Computed values

| compound | symmetry | functional | result |
|---|---|---|---|
| AuCsI6 | No. 2 | r2SCAN+rVV10 | E_coh per atom 2.17 eV per atom; theoretical density 5.44 g cm⁻³; ΔEf with SOC -0.495 eV per atom |
| CsRb2MnH6 | Fm-3m | r2SCAN meta-GGA | E_coh per atom 2.11 eV per atom; theoretical density 3.43 g cm⁻³ |
| NiBa3 | No. 65 | r2SCAN+rVV10 | E_coh per atom 2.80 eV per atom; theoretical density 4.11 g cm⁻³ |
| NpPbCsTe3 | No. 11 | r2SCAN+rVV10 | E_coh per atom 3.78 eV per atom; theoretical density 6.28 g cm⁻³; ΔEf with SOC -1.009 eV per atom |
| Sr3Au | P4/mmm | r2SCAN meta-GGA | E_coh per atom 2.59 eV per atom; theoretical density 4.73 g cm⁻³; ΔEf with SOC -0.393 eV per atom |